Computed values

crystal, space group, system, functional, remark, surface energy [J/m2], experiment
chalcopyrite MgSiP2, -, (103) surface, r2SCAN, -, 1.03, -
O'3-NaNiO2, C2/m, (10-1) surface, r2SCAN, -, 0.49, -
ordered Ge0.5Si0.5F3, "C2/c, monoclinic", (20-1) surface, r2SCAN+rVV10, -, 0.43, -
Tl4V2O7, P-3m1, (10-10) surface, r2SCAN, -, 0.28, -
InAuHg2Te4, "I-42m, tetragonal", (001) surface, r2SCAN+rVV10, -, 0.24, -
WBaO3, "Pm-3m, cubic", (210) surface, r2SCAN+rVV10, -, 1.54, -
ScPt2Zn, Fm-3m, (331) surface, r2SCAN, -, 1.44, -
TiO2(B), -, "(001) surface, O-terminated, with O and Ti2O beneath", r2SCAN, -, 0.62, "TiO2 (rutile, P42/mnm): mean surface energy 2.2 J/m² (surface enthalpy)"
Pt5P2, "C2/c, monoclinic", "(001) surface, film 3.7 angstroms in thickness", PET-OMAD-S (machine-learned potential), -, 1.60, -
CdCaSe2, "Pmn2_1, orthorhombic", (010) surface, r2SCAN+rVV10, -, 0.48, -
Ir2Fe, "P-3m1, trigonal", (0001) surface, r2SCAN, -, 1.84, -
GaCuU, "P6_3/mmc, hexagonal", "(10-10) surface, CuGa-terminated, with 2 U beneath", r2SCAN, -, 1.65, -
In3CuPd2Ti3Li2, "I-4m2, tetragonal", (110) surface, r2SCAN, may be polar, 1.66, -
CdMg5S6, "P31m, trigonal", (11-21) surface, r2SCAN+rVV10, -, 0.91, -
MgAg2GeS4, "I-4, tetragonal", (211) surface, r2SCAN, -, 0.50, -
AuPdYMg, "F-43m, cubic", "(110) surface, film 7.2 angstroms in thickness", r2SCAN, -, 1.04, -
lacunar spinel GeV4S8, -, "(210) surface, terminated by S (out of VS), with S (out of 3 S), V, 2 S (out of 3 S), V (out of VS) and Ge beneath", r2SCAN, -, 0.50, -
CuYBaSe3, "Cmcm, orthorhombic", "(010) surface, terminated by half a plane of Ba, with half a plane of Ba and 2 Se beneath", r2SCAN+rVV10, -, 0.74, -
SnHf, "P2_13, cubic", "(100) surface, SnHf-terminated, with SnHf beneath", r2SCAN, -, 1.18, -
Zr3N, P6322, (11-21) surface, r2SCAN, -, 1.91, -
(O2)NbF6, Immm, (010) surface, r2SCAN+rVV10, perhaps lowered by a distortion, 0.23, -
Ti4La3Si2N11, "P4bm, tetragonal", (100) surface, r2SCAN, -, 1.93, -
IrO2, P42/mnm, "(101) surface, 10.3 Å film", r2SCAN+D3(BJ), -, 2.24, -
Ti2Fe4O9, "Cc, monoclinic", (10-1) surface, r2SCAN, -, 1.05, -